1. Cs2IBr7 (I4/mmm): r2SCAN+rVV10 mean electron effective mass 0.54 electron masses
2. Be3Cd2Zn2S7 (R3m): GW (G₀W₀@r2SCAN) theoretical band gap 3.03 eV
3. Hf5CrSb2 (No. 140): r2SCAN meta-GGA formation energy -0.40 eV per atom
4. Ba2Ni5Si4 (C2/m): r2SCAN meta-GGA states at the Fermi level 0.48 per eV per atom
5. C11H9CuN2O6P (No. 2): r2SCAN+rVV10 elastic constant (C11) 24.9 GPa, elastic constant (C12) 16.7 GPa, elastic constant (C13) 10.2 GPa, elastic constant (C22) 34.6 GPa, elastic constant (C23) 26.0 GPa, elastic constant (C33) 38.4 GPa
6. Sn3GeS2Se6 (No. 156), biaxial ε∥ = -0.8%, (0001) plane: DFT-LDA energy relative to the unstrained cell 1.239 meV/atom, mean in-plane stress, positive in tension -1.088 GPa
7. LaPdGa2Si (No. 44): r2SCAN meta-GGA volume 19.0 Å³ per atom
8. In5Sn2Bi4 (No. 10): r2SCAN+rVV10 states at Fermi level with spin-orbit coupling 0.40 per eV per atom